DFT results

MACE-MPA-0+D3(BJ) (machine-learned potential) run on MgLiRbSe2 (space group I-4m2) finished: softest optical mode frequency at q = 0 (negative if unstable) = 55.91 cm^-1
r2SCAN+rVV10 and r2SCAN run on alpha-mercurous molybdate finished: Frohlich constant for electrons = 1.95, polaronic binding energy of a conduction electron = 78 meV, electron effective mass including polaronic renormalisation = 0.93 m0, hole–LO-phonon Fröhlich coupling αh = 1.63, binding energy of the hole polaron = 68 meV, effective mass of the hole polaron = 0.86 m0
r2SCAN+rVV10 run on Fm-3m Ag(111) on Fd-3m Ca2Ta2O7(110) (remark: this method failed a lab check: work of separation) finished: work of separation (WoS) = 0.48 J/m2
r2SCAN+rVV10 shifted to the HSE06 gap run on Cs2Zn5(HPO4)6·4H2O (space group P-1) finished: refractive index n for 589 nm light polarised nearly normal to the b–c plane = 1.55, RI at 589 nm (vibration direction 24° from b) = 1.55, RI at 589 nm (along c) = 1.57
r2SCAN+rVV10 run on SnPbSr2Se4 (space group P2/m) finished: me* along b = 0.20 m0, electron effective mass me* along the a direction = 0.20 m0, me* (⊥ ab) = 0.72 m0
r²SCAN run on V5Pd (space group Cmmm) finished: ⟨V_Bader⟩(V) = 12.4 Å³, ⟨V_Bader⟩(Pd) = 19.4 Å³
r2SCAN+U run on TiGaIn3Fe6MnO18 (space group Pnn2) finished: largest atom-resolved magnetic moment = 4.25 μ_B, FM stabilisation energy against the most favourable competing order = -203 meV per magnetic atom
r2SCAN+rVV10 with HSE06 band edges run on AlIn3Sb4 (space group P-43m), Vac_In center, defect formation energy minimized over growth conditions (remark: further charges may be stable) finished: defect formation energy at the valence band maximum (q = +1) = 2.20 eV, defect formation energy at the valence band maximum (q = 0) = 2.86 eV, defect formation energy at the valence band maximum (q = -1) = 2.97 eV, defect formation energy at the valence band maximum (q = -2) = 3.28 eV, defect formation energy at the valence band maximum (q = -3) = 3.67 eV
r²SCAN run on spinel Sc2MnSe4, (110) slab, a half layer of Se termination above a half layer of Sc, a half layer of Se and MnScSe2 finished: perpendicular relaxation of the outermost selenium atoms away from the slab's central plane = 0.11 Å
r²SCAN run on Zn5Au4Pt (space group P4/mmm) finished: ρλ along the worst axis = 10.9 ×10⁻¹⁶ Ω m²
r2SCAN+rVV10 run on amorphous Hf52Si28La14Ti6 oxide (remark: a learned potential made the glass) finished: constant-volume specific heat (harmonic approximation, 100 K) = 0.141 kJ/(kg K), constant-volume specific heat (harmonic approximation, 150 K) = 0.210 kJ/(kg K), constant-volume specific heat (harmonic approximation, 200 K) = 0.265 kJ/(kg K), constant-volume specific heat (harmonic approximation, 250 K) = 0.308 kJ/(kg K), constant-volume specific heat (harmonic approximation, 300 K) = 0.340 kJ/(kg K), constant-volume specific heat (harmonic approximation, 400 K) = 0.384 kJ/(kg K)
HSE run on beta-diniobium carbide, (11-20) slab, thickness t = 10.8 Å finished: E_vac − EF = 3.21 eV
r2SCAN+U run on Ag2CuFeO4 (space group P2/m), at 600 K finished: 50% quantile of the κL-weighted phonon frequency distribution for a 100 nm grain size = 115 cm^-1, 90% quantile of the κL-weighted phonon frequency distribution for a 100 nm grain size = 249 cm^-1
DFT-LDA run on BeMg3Te4 (space group I-42m) finished: calculated minimum vertical band gap = 2.320 eV
MACE-MPA-0 (machine-learned potential) run on LuSb2O4Cl (space group P4/mmm), +1.6% biaxial strain in the (100) plane finished: strain energy = 3.136 meV/atom, mean in-plane normal stress in the tension-positive convention = 2.036 GPa
HSE run on cubic potassium hexafluorogermanate, (111) slab, thickness t = 14.2 Å finished: E_vac − E_VBM = 9.80 eV